Calculated properties

DFT (r2SCAN) predicts that Tl4UO5 (I4/m) has an energy above the ground-state hull of 0.0 meV per atom, a cohesive energy of 4.62 eV/atom, a crystallographic density Dx of 9.59 g/cc and a formation enthalpy with spin-orbit coupling of -1.783 eV/atom.